r2SCAN run on SrRhP (P213) finished: position of the reflectivity dip = 470 nm, reflectance at the dip = 43 %
r2SCAN run on Ti4Sn2CO (P-3m1) finished: σ_abs/V for a small spherical nanoparticle in water at λ = 400–700 nm = 16 μm²/μm³, σ_abs/V for a small spherical nanoparticle in water at λ = 700–1350 nm = 5.7 μm²/μm³
r2SCAN+rVV10 run on amorphous B60H40 at 1.435 g/cm³ (remark: a learned potential made the glass) finished: constant-volume specific heat (harmonic approximation, 500 K) = 2.22 J/(g K), constant-volume specific heat (harmonic approximation, 600 K) = 2.47 J/(g K)
r2SCAN run on SrZn2GaSi (Imm2) finished: silicon 3p occupation number per atom = 3.6, occupied Si 3p band center relative to the Fermi level = -3.04 eV
r2SCAN run on Co0.6Si0.2Zr0.12Mo0.08 amorphous alloy (remark: a learned potential made the glass; this method failed its lab check) finished: lattice thermal conductivity κ_L at 300 K = 0.72 W/(m K)
LDA run on Cs3HF2 (P-3m1) finished: second-order elastic constant C33 = 33.00 GPa, second-order elastic constant C44 = 16.27 GPa, ν_H = 0.308, longitudinal sound velocity v_l (polycrystalline) = 2.828 km/s, transverse elastic wave velocity in the polycrystal = 1.491 km/s, θ_D from elastic constants = 168.3 K
rev-vdW-DF2 run on RhAl3 (P4/nmm) finished: mean density of states in a window of roughly ±0.2 eV centred on E_F = 0.436 states/eV per atom
r2SCAN + SOC run on Cs4TlF5 (I4) finished: valence-band spin splitting = 0.00 meV, spin splitting Δ_CB = 96 meV
r2SCAN+rVV10 run on BaCu4S3(011) [Cmcm]/RbLuS2(10-14) [R-3m] interface finished: interfacial work of separation = 0.72 J m-2, d_min (film–substrate) = 2.27 angstrom, interface dipole Δ = 0.61 eV
r2SCAN run on ScPd7As2 (I4/mmm) finished: CIE 1976 lightness = 80, a* = 3, CIELAB b* (+ yellow, − blue) = 2, chroma C* = 4
HSE06 + SOC run on BaAl2Te4 (P4/nbm), electrons finished: maximum power factor divided by relaxation time at 300 K = 3.1 ×10¹⁰ W/(m K² s), maximum power factor divided by relaxation time at 600 K = 9.6 ×10¹⁰ W/(m K² s), maximum power factor divided by relaxation time at 900 K = 17 ×10¹⁰ W/(m K² s)
r2SCAN run on monoclinic ZrO2, Sr on the Zr site neighboring Sr on the Zr site (remark: the host may rearrange around Sr_Zr–Sr_Zr(-2)) finished: transition level (4-/2-) above E_v = 1.32 eV
r2SCAN+U+rVV10 run on (NH4)2TiF5 (Pnma) finished: m_h* along b = 4.5 m0
evGW0@PBEsol run on CaGeO3 perovskite (Pnma), -2.25% (100) biaxial strain, out-of-plane dimension fixed finished: calculated minimum direct band gap = 5.210 eV
r2SCAN+rVV10 with HSE06 band edges run on BiVO4(010) [C2/c]/MgSc2S4(100) [Fd-3m] junction finished: barrier height for holes going from BiVO4 to MgSc2S4 = -1.38 eV, barrier height for electrons going from MgSc2S4 to BiVO4 = -0.85 eV
SevenNet-0 (machine-learned potential) run on TiPtNiZn (I-4m2), -2.25% strain along [100], no Poisson relaxation finished: E_strain = 4.385 meV/atom, uniaxial stress (tension positive) = -4.546 GPa